Simulation summary

Compound; Space group; System; Theory; Atomic volume [A^3/atom]
tetragonal HfZrSi; P4/nmm; -; AM05; 18.6
rhombohedral Y3MgZn8; R3m; -; r²SCAN; 18.3
tetragonal SrTaNO2; P4mm; -; SevenNet-l3i5 (machine-learned potential); 13.7
orthorhombic Nb11Co4Ir9; Cmmm; -; r²SCAN; 15.2
PbSb; R3m; -; DFT-LDA; 35.1
monoclinic RhTaO4; P2/c; -; r²SCAN; 11.0
tetragonal CaTiCu2Ge; I-4m2; -; GGA-PBEsol; 17.1
rhombohedral ordered Mg0.5Zn0.5NbPt2; R-3m; -; PET-OMat-S (machine-learned potential); 16.5
orthorhombic Y3NbO7; Pnma; -; MACE-MPA-0 (machine-learned potential); 13.7
Nb2AgC; P63/mmc; -; DFT-LDA; 14.4
orthorhombic LuSBr; Pmmn; -; r2SCAN+rVV10; 27.5
Zr3TiPd2; Amm2; -; HSE; 19.0
Rb2Ag2HfSe4; C222; -; r2SCAN+rVV10; 29.4
monoclinic ordered Cd0.5Hg0.5PbS1.5Se0.5; Pm; -; MACE-MPA-0 (machine-learned potential); 31.3
monoclinic Sr2GdOsO6; C2/m; -; r²SCAN; 14.1
hexagonal Nb2CoGa3; P63/mmc; -; r²SCAN; 14.6
La1.25Y0.75O3; Ia-3; disordered solid solution; r²SCAN; 17.1
C19H13ClF2N2O2; P-1; -; r2SCAN+rVV10; 10.1
monoclinic CaMg3Pt2; C2/m; -; r²SCAN; 20.6
tetragonal Na2CdOTe; P4/mmm; -; r²SCAN; 19.3
CoMoF6; R-3; -; r2SCAN+U+rVV10; 12.7
Hf3Cu2Ga4; Cm; -; r²SCAN; 16.2
Ir4Zn; I4/m; -; r²SCAN; 14.0
orthorhombic ordered Mg0.5Cd0.5Te; Pmn21; -; SevenNet-0+D3(BJ) (machine-learned potential); 33.8